Calculations on a complex of a substitutional Mg impurity at the Al site and a substitutional N impurity at the O site in α-Al2O3 with DFT-HSE06 yield an acceptor ionization energy (0/-) of 1.92 eV and an acceptor level (0/-) below E_c of 6.18 eV.
Calculations on a Zn vacancy in chalcopyrite ZnSnP2 (I-42d) with DFT-HSE06 (remark: further charges may be stable) yield a double donor level (2+/+) above E_v of 0.30 eV, a double donor level (2+/+) below E_c of 1.37 eV, a donor level (+/0) above E_v of 0.57 eV, a donor ionization energy (+/0) of 1.11 eV, a transition level (0/2-) above E_v of 0.71 eV and a transition level (0/2-) below E_c of 0.96 eV.
Calculations on a Te vacancy in Nb3Sb2Te5 (I-43m) (site 8c at 0.34 0.34 0.34) with DD-RSH-CAM yield a double donor level (2+/+) above E_v of 0.09 eV, a double donor level (2+/+) below E_c of 1.01 eV, a donor level (+/0) above E_v of 0.45 eV, a donor ionization energy (+/0) of 0.64 eV, an acceptor ionization energy (0/-) of 0.82 eV and an acceptor level (0/-) below E_c of 0.28 eV.
Calculations on interstitial As in SbAs3Se6 (P2_1/m) with r2SCAN+rVV10 with HSE06 band edges (remark: further charges may be stable) yield a triple donor level (3+/2+) above E_v of 0.69 eV, a triple donor level (3+/2+) below E_c of 0.26 eV, a double donor level (2+/+) above E_v of 0.80 eV, a double donor level (2+/+) below E_c of 0.15 eV, a donor level (+/0) above E_v of 0.94 eV and a donor ionization energy (+/0) of 0.00 eV.
Calculations on Hf on Ca's site in Ca6HfO8 (Fm-3m) with DFT-HSE06 yield a double donor level (2+/+) above E_v of 5.17 eV, a double donor level (2+/+) below E_c of 0.67 eV, a donor level (+/0) above E_v of 5.64 eV and an acceptor ionization energy (0/-) of 5.68 eV.
With r2SCAN+rVV10 with HSE06 band edges, we obtain for an O vacancy in C18H32CdN6O8 (C2) (site 4c at 0.04 0.62 0.17) a double donor level (2+/+) above E_v of 0.39 eV, a double donor level (2+/+) below E_c of 5.89 eV, a donor level (+/0) above E_v of 1.94 eV, a donor ionization energy (+/0) of 4.34 eV, an acceptor ionization energy (0/-) of 5.58 eV and an acceptor level (0/-) below E_c of 0.70 eV.
With DD-RSH-CAM, we obtain for H at an interstitial site in YInF6 (Fm-3m) a transition level (+/-) above E_v of 9.47 eV and a transition level (+/-) below E_c of 3.80 eV.
Calculations on a Na vacancy in Na3Ag3W2O6F6 (R-3) (site 3a at 0 0 0) with DFT-HSE06 (remark: further charges may be stable) yield an acceptor ionization energy (0/-) of 0.73 eV and an acceptor level (0/-) below E_c of 3.29 eV.
Calculations on a substitutional O impurity at the P site in Ca3Ga2P4 (C2/c) (site 8f at 0.15 0.09 0.94) with DFT-HSE06 (remark: further charges may be stable) yield a transition level (+/-) above E_v of 0.98 eV and a transition level (+/-) below E_c of 0.70 eV.
With r2SCAN with HSE06 band edges, we obtain for O vacancy in Ca4Al2Si2O11 (C2) (site 4c at 0.22 0.23 0.99) (remark: further charges may be stable) a double donor level (2+/+) above E_v of 3.67 eV, a double donor level (2+/+) below E_c of 2.90 eV, a donor level (+/0) above E_v of 4.25 eV and a donor ionization energy (+/0) of 2.32 eV.
Calculations on interstitial S in 10H-ZnS (P6_3mc) with r2SCAN with HSE06 band edges yield a donor level (+/0) above E_v of 0.69 eV, a donor ionization energy (+/0) of 2.69 eV, a transition level (0/2-) above E_v of 3.24 eV and a transition level (0/2-) below E_c of 0.14 eV.
With DFT-HSE06, we obtain for P on the Ga site in chalcopyrite GaAs0.5P0.5 a double donor level (2+/+) above E_v of 0.90 eV, a double donor level (2+/+) below E_c of 1.15 eV, a donor level (+/0) above E_v of 1.02 eV, a donor ionization energy (+/0) of 1.03 eV, an acceptor ionization energy (0/-) of 1.78 eV and an acceptor level (0/-) below E_c of 0.27 eV.